DFT results

Formula, Space group, Method, Remark, Result
RhCo, P63/mmc, WC, other calculations of this phase find no net moment, total spin moment per formula unit 2.27 μB
chalcopyrite AgInSe₂, -, r²SCAN+rVV10, -, net magnetic moment 0.00 μB/formula unit
rh-In₂O₃, -, r²SCAN+rVV10, -, total magnetic moment 0.00 μB per formula unit
Li₅Mg₂₄, #217, PBEsol, -, net moment per formula unit 0.00 μB
Hf₂Ni₃Si₄, #64, r²SCAN, -, net magnetic moment 0.00 μB/formula unit
CuO₂Zn, #131, r²SCAN+U, -, total magnetic moment per formula unit 0.00 μB
BLaSi₂Tc₂, #123, r²SCAN, -, net magnetic moment 0.00 μB/formula unit
MoS₂Te₂V, #156, PBE+D3(BJ), another spin order may be lower, total spin moment 0.78 μB/formula unit
FeCo4Pd5, Pmmm, PBEsol, another spin order may be lower, net moment 12.17 μB/formula unit
FePdSb, #129, HSE12s, -, magnetic moment 3.32 μB/formula unit
Mg5CrNi2O8, P4/mmm, r²SCAN, another spin order may be lower, magnetic moment 7.2 μB/formula unit
MoCr3, Fm-3m, r²SCAN, -, magnetic moment 0.1 μB/formula unit
Cl₆IrKNi, #149, r²SCAN+U+rVV10, -, net magnetic moment 2.00 μB per formula unit
Au₄K₃Zn₅, #8, r²SCAN+rVV10, -, total spin moment 0.00 μB per formula unit
CrFeMnNi₅, #71, TM, doubtful; another spin order may be lower, magnetic moment per formula unit 5.86 μB
La2SnSe4, I-42d, r²SCAN+rVV10, -, net moment 0.00 μB/formula unit
Co₂Ni₃Pd, #156, r²SCAN, another spin order may be lower, magnetic moment 6.18 μB per formula unit
MgP₄, #14, PBE, -, magnetic moment per formula unit 0.00 μB
Cl₆FeTlY, #5, r²SCAN+U+rVV10, -, net magnetic moment per formula unit 4.00 μB
Ba₂NaNb₃O₁₀, #119, r²SCAN, -, magnetic moment per formula unit 0.00 μB
GaNaSn₇, #160, r²SCAN+rVV10, -, total magnetic moment 0.00 μB per formula unit
LiMgZr, #129, r²SCAN, -, total spin moment per formula unit 0.00 μB
CuHg(SeO3)2, P21/c, r²SCANh, in its own antiferromagnetic order, total magnetic moment 0.00 μB per formula unit
BrCl₃Na₄, #221, r²SCAN0, -, magnetic moment 0.00 μB/formula unit